r2SCAN+rVV10 gives ZrS2 (R-3m) a minimum optical phonon frequency ω_min at the Γ point (imaginary modes negative) of 161.1 1/cm. MACE-MPA-0 (machine-learned potential) gives Mg6In2C (P4/mmm) an atomic volume of 20 Å^3/atom.